DFT results

C12H8AgN3O3S (space group P-1) was studied in r2SCAN+rVV10, where its electron density-of-states effective mass equals 8.3 mₑ, its effective density of states for electrons at room temperature equals 6e+20 cm^-3, its energy separation between the two lowest conduction bands equals 0.19 eV, its hole mass equals 5.5 mₑ, its density of states effective mass of holes equals 4.9 mₑ and its hole effective density of states (Nv) at room temperature equals 2.7e+20 cm^-3.

ordered Ba$_{0.75}$Sr$_{0.25}$Cl$_2$ (space group I4/mmm, #139) was studied in r2SCAN+rVV10, where its electron density-of-states effective mass equals 0.83 mₑ, its effective density of states for electrons at room temperature equals 1.9e+19 cm^-3, its energy separation between the two lowest conduction bands equals 0.39 eV, its hole mass equals 1.4 mₑ, its density of states effective mass of holes equals 4.3 mₑ and its hole effective density of states (Nv) at room temperature equals 2.3e+20 cm^-3.

Within r2SCAN+U, Cl₄Cs₂F₂U (space group #2) is found to have an electron density-of-states effective mass of 26 mₑ, an effective density of states for electrons at room temperature of 3.3e+21 cm^-3, an energy offset of the next same-spin conduction band of 0.00 eV, an exchange splitting between the conduction band minima of the two spin channels of 0.66 eV, a density of states effective mass of holes of 13 mₑ and a hole effective density of states (Nv) at room temperature of 1.2e+21 cm^-3.

Within r2SCAN+U+rVV10, C$_2$H$_{10}$CrN$_2$O$_4$ (space group P2$_1$2$_1$2$_1$, #19) is found to have an electron density-of-states effective mass of 22 mₑ, an effective density of states for electrons at room temperature of 2.7e+21 cm^-3, an energy separation between the two lowest conduction bands of 0.00 eV, a hole mass of 33 mₑ, a density of states effective mass of holes of 24 mₑ and a hole effective density of states (Nv) at room temperature of 2.9e+21 cm^-3.

Within r2SCAN+rVV10, C$_9$H$_{12}$ClN (space group P$\bar{1}$, #2) is found to have an electron density-of-states effective mass of 14 mₑ, an effective density of states for electrons at room temperature of 1.3e+21 cm^-3, an energy separation between the two lowest conduction bands of 0.06 eV, a hole mass of 8.7 mₑ, a density of states effective mass of holes of 9.5 mₑ and a hole effective density of states (Nv) at room temperature of 7.3e+20 cm^-3.

RaSr$_2$Se$_3$ (space group P$\bar{3}$m1, #164) was studied in r2SCAN+rVV10, where its electron density-of-states effective mass equals 1.0 mₑ, its effective density of states for electrons at room temperature equals 2.6e+19 cm^-3, its energy separation between the two lowest conduction bands equals 1.49 eV, its hole mass equals 0.90 mₑ, its density of states effective mass of holes equals 1.1 mₑ and its hole effective density of states (Nv) at room temperature equals 2.9e+19 cm^-3.

Within r2SCAN+rVV10, AsS$_5$F (space group P1, #1) is found to have an electron density-of-states effective mass of 0.86 mₑ, an effective density of states for electrons at room temperature of 2e+19 cm^-3, an energy separation between the two lowest conduction bands of 0.69 eV, a hole mass of 0.77 mₑ, a density of states effective mass of holes of 1.0 mₑ and a hole effective density of states (Nv) at room temperature of 2.7e+19 cm^-3.

K$_2$LaYTe$_4$ (space group P2/m, #10) was studied in r2SCAN+rVV10, where its electron density-of-states effective mass equals 0.90 mₑ, its effective density of states for electrons at room temperature equals 2.1e+19 cm^-3, its energy separation between the two lowest conduction bands equals 0.05 eV, its hole mass equals 0.66 mₑ, its density of states effective mass of holes equals 1.0 mₑ and its hole effective density of states (Nv) at room temperature equals 2.6e+19 cm^-3.